r2SCAN+rVV10 run on C4H22Cl3O10Pr [P-1] (remark: 4f levels left out) finished: energy above the convex hull = 67 meV atom⁻¹, crystallographic density D_x = 2.12 g/cc
r2SCAN+rVV10 run on CsYCdCl6 [P312] finished: energy above the convex hull = 42 meV atom⁻¹, atomisation energy per atom = 3.80 eV atom⁻¹, crystallographic density D_x = 2.94 g/cc
r2SCAN+rVV10 run on CsLiTcI6 [P312] finished: energy above the convex hull = 91 meV atom⁻¹, atomisation energy per atom = 2.76 eV atom⁻¹, crystallographic density D_x = 4.20 g/cc, energy of formation including the spin-orbit interaction = -0.771 eV atom⁻¹
r2SCAN+U run on KFeCl3 [Pnma] finished: energy above the convex hull = 0.0 meV atom⁻¹, crystallographic density D_x = 2.80 g/cc
r²SCAN run on TbWO4Br [P-1] (remark: 4f levels left out) finished: energy above the convex hull = 0.0 meV atom⁻¹, crystallographic density D_x = 6.42 g/cc, energy of formation including the spin-orbit interaction = -2.736 eV atom⁻¹
r2SCAN+rVV10 run on NaYZnCl6 [P-31c] finished: energy above the convex hull = 22 meV atom⁻¹, atomisation energy per atom = 3.81 eV atom⁻¹, crystallographic density D_x = 2.92 g/cc
r2SCAN+rVV10 run on Sr6Bi2AsN [P21/c] finished: energy above the convex hull = 50 meV atom⁻¹, atomisation energy per atom = 3.59 eV atom⁻¹, crystallographic density D_x = 5.18 g/cc, energy of formation including the spin-orbit interaction = -1.111 eV atom⁻¹
r2SCAN+rVV10 run on CaAl2(CO3)2(OH)4·4H2O [P-1] finished: energy above the convex hull = 0.0 meV atom⁻¹, atomisation energy per atom = 4.73 eV atom⁻¹, crystallographic density D_x = 2.32 g/cc
r²SCAN run on SrIrF6 [R-3] finished: energy above the convex hull = 34 meV atom⁻¹, atomisation energy per atom = 4.42 eV atom⁻¹, crystallographic density D_x = 5.12 g/cc, energy of formation including the spin-orbit interaction = -2.681 eV atom⁻¹
r2SCAN+rVV10 run on diyttrium triselenide [Fddd] finished: energy above the convex hull = 0.0 meV atom⁻¹, atomisation energy per atom = 5.55 eV atom⁻¹, crystallographic density D_x = 4.82 g/cc; vs expt.: density = 5.13 g/cm³
r2SCAN+rVV10 run on CdSbP [C2] finished: energy above the convex hull = 64 meV atom⁻¹, atomisation energy per atom = 2.61 eV atom⁻¹, crystallographic density D_x = 5.59 g/cc, energy of formation including the spin-orbit interaction = -0.050 eV atom⁻¹
r²SCAN run on HgCrPoO6 [C2/c] (remark: One compound that might be among its lowest competing phases, Hg3CrPo2O8 (structure by analogy, space group P2_1/c, with 56 atoms in its primitive cell), went uncalculated, so the energy above the hull may be too low) finished: energy above the convex hull = 153 meV atom⁻¹